Simulation summary

compound, symmetry, theory, result
triclinic K2CuCr2O8·2H2O, P-1, r2SCAN+U, number of 2p electrons per oxygen atom in filled states 4.8; VBM-referenced center of mass of the occupied O 2p partial DOS -2.38 eV; number of 1s electrons per hydrogen atom in filled states 0.3; VBM-referenced center of mass of the occupied H 1s partial DOS -7.23 eV
hexagonal PmZn3P3, P6_3/mmc, r²SCAN, number of 5d electrons per promethium atom in filled states 2.1; number of 3d electrons per zinc atom in filled states 10; VBM-referenced center of mass of the occupied Zn 3d partial DOS -7.46 eV; number of 3p electrons per phosphorus atom in filled states 4.5; VBM-referenced center of mass of the occupied P 3p partial DOS -3.08 eV
hexagonal CrMnPt6, P-6m2, r²SCAN, number of 3d electrons per chromium atom in filled states 4.9; occupied Cr 3d band center relative to the Fermi level -2.04 eV; number of 3d electrons per manganese atom in filled states 5.5; occupied Mn 3d band center relative to the Fermi level -2.86 eV; number of 5d electrons per platinum atom in filled states 9.0; occupied Pt 5d band center relative to the Fermi level -3.49 eV
monoclinic C4H12Cu2F4N2O4, C2/c, r2SCAN+rVV10, number of 2p electrons per nitrogen atom in filled states 3.2; VBM-referenced center of mass of the occupied N 2p partial DOS -4.62 eV; number of 1s electrons per hydrogen atom in filled states 0.4; VBM-referenced center of mass of the occupied H 1s partial DOS -7.43 eV; number of 3d electrons per copper atom in filled states 9.2; VBM-referenced center of mass of the occupied Cu 3d partial DOS -2.16 eV
tetragonal CaZrSb, I4/mmm, r2SCAN+rVV10, number of 4d electrons per zirconium atom in filled states 3.2; occupied Zr 4d band center relative to the Fermi level -1.48 eV; number of 5s electrons per antimony atom in filled states 1.6; occupied Sb 5s band center relative to the Fermi level -9.88 eV; number of 5p electrons per antimony atom in filled states 4.4; occupied Sb 5p band center relative to the Fermi level -3.09 eV
Y2MgGa, P4/mmm, r²SCAN, number of 4d electrons per yttrium atom in filled states 2.3; occupied Y 4d band center relative to the Fermi level -1.54 eV; number of 4s electrons per gallium atom in filled states 1.2; occupied Ga 4s band center relative to the Fermi level -6.36 eV; number of 4p electrons per gallium atom in filled states 2.4; occupied Ga 4p band center relative to the Fermi level -1.93 eV
hexagonal Tm2Ni12P7, P-6, r²SCAN, number of 5d electrons per thulium atom in filled states 2.5; number of 3d electrons per nickel atom in filled states 8.8; occupied Ni 3d band center relative to the Fermi level -2.51 eV; number of 3p electrons per phosphorus atom in filled states 3.8; occupied P 3p band center relative to the Fermi level -5.47 eV
Cs2AmCl4, I4/mmm, r2SCAN+rVV10, number of 3p electrons per chlorine atom in filled states 5.5; VBM-referenced center of mass of the occupied Cl 3p partial DOS -5.29 eV
monoclinic Rb3Sc2TiTe6, C2/m, r2SCAN+rVV10, number of 4p electrons per rubidium atom in filled states 6.0; VBM-referenced center of mass of the occupied Rb 4p partial DOS -11.98 eV; number of 3d electrons per scandium atom in filled states 1.6; number of 3d electrons per titanium atom in filled states 2.6; VBM-referenced center of mass of the occupied Ti 3d partial DOS -1.67 eV; number of 5s electrons per tellurium atom in filled states 1.8
Ba6Pd2I3Br, C2/m, r2SCAN+rVV10, number of 5p electrons per barium atom in filled states 6.0; occupied Ba 5p band center relative to the Fermi level -14.69 eV; number of 4d electrons per palladium atom in filled states 9.7; occupied Pd 4d band center relative to the Fermi level -3.04 eV; number of 5p electrons per iodine atom in filled states 5.7; occupied I 5p band center relative to the Fermi level -5.17 eV
orthorhombic Zr2GaSi, Amm2, r²SCAN, number of 4d electrons per zirconium atom in filled states 3.1; occupied Zr 4d band center relative to the Fermi level -1.88 eV; number of 4s electrons per gallium atom in filled states 1.1; occupied Ga 4s band center relative to the Fermi level -6.94 eV; number of 4p electrons per gallium atom in filled states 2.4; occupied Ga 4p band center relative to the Fermi level -2.83 eV
cubic LiTmNiSn, F-43m, r²SCAN, number of 5p electrons per tin atom in filled states 3.4; VBM-referenced center of mass of the occupied Sn 5p partial DOS -2.81 eV
hexagonal CrNiGe, P-62m, r²SCAN, number of 4p electrons per germanium atom in filled states 3.2; occupied Ge 4p band center relative to the Fermi level -3.94 eV
Ti6CoN, P-1, r²SCAN, number of 3d electrons per titanium atom in filled states 2.9; occupied Ti 3d band center relative to the Fermi level -1.53 eV; number of 3d electrons per cobalt atom in filled states 7.8; occupied Co 3d band center relative to the Fermi level -2.42 eV; number of 2p electrons per nitrogen atom in filled states 4.2; occupied N 2p band center relative to the Fermi level -5.35 eV
hexagonal HfZrP2, P6_3mc, r²SCAN, number of 5d electrons per hafnium atom in filled states 3.1; number of 4d electrons per zirconium atom in filled states 3.1; occupied Zr 4d band center relative to the Fermi level -3.29 eV; number of 3p electrons per phosphorus atom in filled states 3.8; occupied P 3p band center relative to the Fermi level -4.04 eV
Cu5Au4Ga, P-1, r²SCAN, number of 4p electrons per gallium atom in filled states 2.7; occupied Ga 4p band center relative to the Fermi level -4.37 eV
orthorhombic LaCu6Zn6, Immm, r²SCAN, number of 3d electrons per zinc atom in filled states 10; occupied Zn 3d band center relative to the Fermi level -7.53 eV
tetragonal Co5Zn2AlB2, P4/mbm, r²SCAN, number of 3d electrons per cobalt atom in filled states 8.0; occupied Co 3d band center relative to the Fermi level -1.78 eV; number of 3d electrons per zinc atom in filled states 10; occupied Zn 3d band center relative to the Fermi level -7.19 eV; number of 3p electrons per aluminum atom in filled states 2.6; occupied Al 3p band center relative to the Fermi level -3.92 eV
cubic PtGeBi, P2_13, r²SCAN, number of 5d electrons per platinum atom in filled states 9.0; occupied Pt 5d band center relative to the Fermi level -3.71 eV; number of 4s electrons per germanium atom in filled states 1.6; occupied Ge 4s band center relative to the Fermi level -8.37 eV; number of 4p electrons per germanium atom in filled states 2.6; occupied Ge 4p band center relative to the Fermi level -3.31 eV
Ti4Cr2In5, P2/m, r²SCAN, number of 5p electrons per indium atom in filled states 2.3; occupied In 5p band center relative to the Fermi level -3.06 eV
tetragonal Hf2Pd9Zn, P4/mmm, r²SCAN, number of 5d electrons per hafnium atom in filled states 2.7; occupied Hf 5d band center relative to the Fermi level -3.17 eV; number of 4d electrons per palladium atom in filled states 9.3; occupied Pd 4d band center relative to the Fermi level -2.89 eV; number of 3d electrons per zinc atom in filled states 10; occupied Zn 3d band center relative to the Fermi level -6.84 eV
tetragonal Nb5W4Al, P4/mmm, r²SCAN, number of 4d electrons per niobium atom in filled states 4.3; occupied Nb 4d band center relative to the Fermi level -2.27 eV; number of 5d electrons per tungsten atom in filled states 4.9; occupied W 5d band center relative to the Fermi level -2.08 eV; number of 3p electrons per aluminum atom in filled states 2.2; occupied Al 3p band center relative to the Fermi level -2.99 eV
rhombohedral Ba2MgAu, R3m, r2SCAN+rVV10, number of 5p electrons per barium atom in filled states 6.0; occupied Ba 5p band center relative to the Fermi level -14.50 eV; number of 5d electrons per gold atom in filled states 9.8; occupied Au 5d band center relative to the Fermi level -4.79 eV
monoclinic K2Pd(CO3)2, C2/m, r²SCAN, number of 3p electrons per potassium atom in filled states 6.0; VBM-referenced center of mass of the occupied K 3p partial DOS -12.12 eV; number of 4d electrons per palladium atom in filled states 8.6; VBM-referenced center of mass of the occupied Pd 4d partial DOS -1.75 eV; number of 2p electrons per carbon atom in filled states 1.4; VBM-referenced center of mass of the occupied C 2p partial DOS -6.80 eV
monoclinic C8H18Si2, P2_1/c, r2SCAN+rVV10, number of 3p electrons per silicon atom in filled states 1.9; number of 2p electrons per carbon atom in filled states 3.5; VBM-referenced center of mass of the occupied C 2p partial DOS -2.78 eV; number of 1s electrons per hydrogen atom in filled states 0.8; VBM-referenced center of mass of the occupied H 1s partial DOS -5.05 eV
orthorhombic Cs2Pd2RhS4, Fmmm, r2SCAN+rVV10, number of 3p electrons per sulfur atom in filled states 4.6; VBM-referenced center of mass of the occupied S 3p partial DOS -3.74 eV
tetragonal ZrPd5In4, P4/mmm, r²SCAN, number of 5p electrons per indium atom in filled states 2.1; occupied In 5p band center relative to the Fermi level -3.73 eV
AgZn2BO4, I-42m, r²SCAN, number of 4d electrons per silver atom in filled states 9.9; VBM-referenced center of mass of the occupied Ag 4d partial DOS -2.47 eV; number of 3d electrons per zinc atom in filled states 9.9; VBM-referenced center of mass of the occupied Zn 3d partial DOS -5.60 eV; number of 2p electrons per boron atom in filled states 1.0; VBM-referenced center of mass of the occupied B 2p partial DOS -6.37 eV
CuMn3O8, R-3m, r2SCAN+U, number of 3d electrons per copper atom in filled states 8.9; occupied Cu 3d band center relative to the Fermi level -4.89 eV; number of 3d electrons per manganese atom in filled states 4.8; occupied Mn 3d band center relative to the Fermi level -3.91 eV; number of 2p electrons per oxygen atom in filled states 4.8; occupied O 2p band center relative to the Fermi level -2.94 eV
tetragonal AcZn2VN4, I-42m, r²SCAN, number of 3d electrons per zinc atom in filled states 9.9; VBM-referenced center of mass of the occupied Zn 3d partial DOS -6.51 eV; number of 6d electrons per actinium atom in filled states 1.5; VBM-referenced center of mass of the occupied Ac 6d partial DOS -3.19 eV; number of 5f electrons per actinium atom in filled states 0.5; VBM-referenced center of mass of the occupied Ac 5f partial DOS -2.76 eV
monoclinic La3Co3Au, P2_1/m, r²SCAN, number of 5d electrons per gold atom in filled states 9.6; occupied Au 5d band center relative to the Fermi level -4.94 eV
YNi2RhGa4, R-3m, r²SCAN, number of 4d electrons per yttrium atom in filled states 2.1; occupied Y 4d band center relative to the Fermi level -2.20 eV; number of 3d electrons per nickel atom in filled states 8.9; occupied Ni 3d band center relative to the Fermi level -2.08 eV; number of 4d electrons per rhodium atom in filled states 8.4; occupied Rh 4d band center relative to the Fermi level -3.17 eV